Calculated properties

We ran r²SCAN on MgPd3Au3 (P63/m) and found that its imaginary part of the interband dielectric function at 0.5 eV is 98, its imaginary part of the interband dielectric function at 0.75 eV is 52, its imaginary part of the interband dielectric function at 1 eV is 30, its imaginary part of the interband dielectric function at 1.25 eV is 24, its imaginary part of the interband dielectric function at 1.5 eV is 22 and its imaginary part of the interband dielectric function at 2 eV is 16.
When Ni2Si (Pmmn) is calculated with r²SCAN, the imaginary part of the interband dielectric function at 3 eV is 9.4 and the imaginary part of the interband dielectric function at 5 eV is 11.